HSE06 hybrid DFT gives C at the P position (C<sub>P</sub>) in Ag1 P1 Sr1 in P6<sub>3</sub>/mmc a (0/1−) charge transition level above the VBM of 0.00 eV and a (0/1−) charge transition level below the CBM of 0.89 eV.